First-principles data

- V2Co3Ga2 (R-3m, No. 166): r²SCAN quadrupole coupling size (Ga) 15.7 MHz, highest NQR line (Ga) 7.86 MHz
- BaCaVF6 (P-31c): r²SCAN+U quadrupole coupling size (Ca) 1.86 MHz, highest NQR line (Ca) 0.398 MHz, field gradient Vzz (V) 0.197 ×10²¹ V/m², field gradient's asymmetry (V) 0.00, quadrupole coupling size (V) 0.248 MHz, highest NQR line (V) 0.053 MHz
- ZnGa8Al6 (P-3, No. 147): r²SCAN quadrupole coupling size (Al) 3.54 MHz, highest NQR line (Al) 1.06 MHz
- VCoIr (P63/mmc): r²SCAN quadrupole coupling size (Co) 52.3 MHz, highest NQR line (Co) 11.2 MHz
- Na3Ca3AlSb4 (P63mc, No. 186): r²SCAN+rVV10 quadrupole coupling size (Ca) 0.760 MHz, highest NQR line (Ca) 0.150 MHz, field gradient Vzz (Al) 0.99 ×10²¹ V/m², field gradient's asymmetry (Al) 0.00, quadrupole coupling size (Al) 3.51 MHz, highest NQR line (Al) 1.05 MHz
- Mg2PdIn2 (I41/amd, No. 141): r²SCAN quadrupole coupling size (Pd) 32.7 MHz, highest NQR line (Pd) 9.81 MHz, field gradient Vzz (In) -8.45 ×10²¹ V/m², field gradient's asymmetry (In) 0.02, quadrupole coupling size (In) 158 MHz, highest NQR line (In) 26.3 MHz
- LaSc2Pd4Al (R-3m): r²SCAN quadrupole coupling size (Sc) 21.7 MHz, highest NQR line (Sc) 4.64 MHz, field gradient Vzz (Al) 0.11 ×10²¹ V/m², field gradient's asymmetry (Al) 0.00, quadrupole coupling size (Al) 0.389 MHz, highest NQR line (Al) 0.117 MHz
- SrAu2Al (Pnma, No. 62): r²SCAN quadrupole coupling size (Al) 7.33 MHz, highest NQR line (Al) 2.20 MHz
- BaSr2Te3 (P-3m1, No. 164): r²SCAN+rVV10 quadrupole coupling size (Sr) 2.61 MHz, highest NQR line (Sr) 0.435 MHz
- RbPdIO6 (P312, No. 149): r²SCAN quadrupole coupling size (I) 94.1 MHz, highest NQR line (I) 28.2 MHz, field gradient Vzz (O) -14.6 ×10²¹ V/m², field gradient's asymmetry (O) 0.69, quadrupole coupling size (O) 9.07 MHz, highest NQR line (O) 2.53 MHz
- Cr3RuN (Pm-3m, No. 221): r²SCAN quadrupole coupling size (Ru) 8.70 MHz, highest NQR line (Ru) 2.61 MHz, field gradient Vzz (N) -0.21 ×10²¹ V/m², field gradient's asymmetry (N) 0.00, quadrupole coupling size (N) 0.104 MHz, highest NQR line (N) 0.078 MHz
- Sr2Pd3Cu (R-3m, No. 166): r²SCAN quadrupole coupling size (Pd) 203 MHz, highest NQR line (Pd) 58.5 MHz, field gradient Vzz (Cu) -5.39 ×10²¹ V/m², field gradient's asymmetry (Cu) 0.00, quadrupole coupling size (Cu) 28.7 MHz, highest NQR line (Cu) 14.3 MHz